First-principles data

Formula; Symmetry; Functional; Remark; Result
K2CdSiTe4; I-42m; r2SCAN+rVV10; -; net magnetic moment 0.00 μB/formula unit
TiCl2; P-3m1; PBE+D3(BJ); doubtful; net magnetic moment 0.19 μB/formula unit
Li4GaGe3; P4/mmm; r²SCAN; -; total magnetic moment 0.00 μB per formula unit
MnFeCo2; Fm-3m; r²SCAN; -; total magnetic moment 9.11 μB per formula unit
BaSrZrSnO6; F-43m; PBE0; -; magnetic moment 0.00 μB/formula unit
LaMn5Co2O12; C2/m; PBE+U; another spin order may be lower; total spin moment 24.0 μB/formula unit
RbNbB2O6; Pmn2_1; r²SCAN; -; total spin moment per formula unit 0.00 μB
IrGa2; Cmcm; PBE; -; magnetic moment per formula unit 0.00 μB
CaMg2NiO4; P4/mmm; PBE; -; magnetic moment 0.00 μB/formula unit
Hg6(B3O6)(AsO4); R3; PBEsol; -; total spin moment 0.00 μB/formula unit
Fe5Co3Ni2; Cmmm; PBEsol; another spin order may be lower; magnetic moment 20.05 μB per formula unit
Sr2ZnSbO6; R-3; r²SCAN; -; magnetic moment 1.0 μB/formula unit